Neutral O in an interstitial position (O_i) in cubic YScAuAg in F-43m (32-site supercell, all Δμ = 0 relative to the elemental phases) was studied in HSE06 (remark: doubtful: it includes the strain energy of another functional's geometry), where its energy of formation equals -3.62 eV.

Within r2SCAN+rVV10, a Fm-3m NaH (100)/Fd-3m Ge (110) junction, coincidence cell 2 is found to have a separation work of 0.669 J/m², a minimum interfacial distance of 1.57 Å and a potential step due to the interface dipole of -1.52 eV.